Simulation summary

## tetragonal MgTa$_2$N$_4$ (P4$_1$22)
PET-MAD, harmonic, at constant volume, on a structure that the potential relaxed and DFT didn't results
MLIP harmonic C$_V$(298 K): 127.4 J/(mol K)

## tetragonal Cu$_3$Si (I4/mmm)
PET-MAD, harmonic, at constant volume, on a structure that the potential relaxed and DFT didn't results
MLIP harmonic C$_V$(298 K): 92.4 J/(mol K)

## triclinic LaMg$_2$AsS$_5$ (P$\bar{1}$)
PET-MAD, harmonic, at constant volume, on a structure that the potential relaxed and DFT didn't results
MLIP harmonic C$_V$(298 K): 206.1 J/(mol K)

## monoclinic Mg$_2$IrO$_4$ (C2/m)
PET-OMat, harmonic, at constant volume, on a structure that the potential relaxed and DFT didn't results
MLIP harmonic C$_V$(298 K): 130.2 J/(mol K)

## orthorhombic TaW$_2$N$_5$ (Pbca)
PET-MAD, harmonic, at constant volume, on a structure that the potential relaxed and DFT didn't results
MLIP harmonic C$_V$(298 K): 135.2 J/(mol K)

## Ca2V2O7 (C2/m)
a learned potential, harmonic, at constant volume, without any electrons' part, on a structure that the potential relaxed and DFT didn't results
MLIP harmonic C$_V$(298 K): 204 J/(mol K)
expt.: Ca2V2O7 (P-1): heat capacity = 213.9 J/(mol K) (298 K)

## monoclinic Ca$_2$Mn$_3$O$_8$ (C2/m)
a learned potential, harmonic, at constant volume, without any electrons' part, on a structure that the potential relaxed and DFT didn't results
MLIP harmonic C$_V$(298 K): 235 J/(mol K)

## Pb2WO5 (C2/m)
a learned potential, harmonic, at constant volume, without any electrons' part, on a structure that the potential relaxed and DFT didn't results
MLIP harmonic C$_V$(298 K): 161.6 J/(mol K)

## fluorite CdF$_2$
a learned potential, harmonic, at constant volume, without any electrons' part, on a structure that the potential relaxed and DFT didn't results
MLIP harmonic C$_V$(298 K): 66.6 J/(mol K)
expt.: heat capacity = 66.9 J/(mol K) (298.15 K)

## hexagonal WNi$_3$P$_4$ (P$\bar{6}$m2)
PET-MAD, harmonic, at constant volume, on a structure that the potential relaxed and DFT didn't results
MLIP harmonic C$_V$(298 K): 176.0 J/(mol K)

## ScCo2 (Fd-3m)
a learned potential, harmonic, at constant volume, on a structure that the potential relaxed and DFT didn't results
MLIP harmonic C$_V$(298 K): 69.3 J/(mol K)

## TaNbSi2N6 (C2/c)
PET-MAD, harmonic, at constant volume, on a structure that the potential relaxed and DFT didn't results
MLIP harmonic C$_V$(298 K): 159 J/(mol K)